{"formula": "NaCl-type BaPo", "case": "temperature: 300, mass of: Ba, mass: 60.0", "xc": "Boltzmann equation in the hybrid HSE06, with Ba's mass set to 60", "mean lattice thermal conductivity at 300 K by the Boltzmann equation in HSE06, with one element's mass changed [W/(m K)]": 4.14, "lattice thermal conductivity in its best direction at 300 K by the Boltzmann equation in HSE06, with one element's mass changed [W/(m K)]": 4.14, "lattice thermal conductivity in its worst direction at 300 K by the Boltzmann equation in HSE06, with one element's mass changed [W/(m K)]": 4.14, "ratio of the best direction's lattice thermal conductivity to the worst's at 300 K by the Boltzmann equation in HSE06, with one element's mass changed": 1.00, "mean lattice thermal conductivity with one isotope of each element at 300 K by the Boltzmann equation in HSE06, with one element's mass changed [W/(m K)]": 4.14, "mean width of the phonons, as a share of their frequency, at 300 K by the Boltzmann equation in HSE06, with one element's mass changed [%]": 2.26}